DFT results

Calculations on tetragonal Y3OsZn2 (#123) with HSE06 hybrid DFT yield a unit cell volume of 131.7 Å³ and a number of atoms in the cell of 6.